First-principles data

GaMgSbS (space group R3m) / PET-OMat-S (machine-learned potential) / unit-cell volume (hexagonal axes) 322.7 Å³ / number of atoms in the cell 12
SiGe (space group P3m1) / Tersoff (force field) / unit-cell volume 127.7 Å³ / number of atoms in the cell 6 / volume per atom 21.28 Å³
Ni$_5$Pd$_2$Co (space group Immm) / PET-OMat-S (machine-learned potential) / unit-cell volume 194.5 Å³ / number of atoms in the cell 16 / volume per atom 12.16 Å³
ZrHf$_3$Ca$_4$S$_{12}$ (space group Pm) / MACE-MPA-0 (machine-learned potential) / unit-cell volume (20 atoms) 435.5 Å³ / volume per atom 21.78 Å³
W$_3$Si$_5$C$_8$ (space group P3m1) / r²SCAN / unit-cell volume 181.3 Å³ / number of atoms in the cell 16 / volume per atom 11.33 Å³
SnGeO$_4$ (space group P2$_1$/c) / MACE-MPA-0 (machine-learned potential) / unit-cell volume 122.2 Å³ / number of atoms in the cell 12
YCoIrGe2 (space group I-4m2) / PBEsol / unit-cell volume 163.5 Å³ / number of atoms in the cell 10
V$_3$Ti (space group Fm$\bar{3}$m) / r²SCAN / unit-cell volume (16 atoms) 240.3 Å³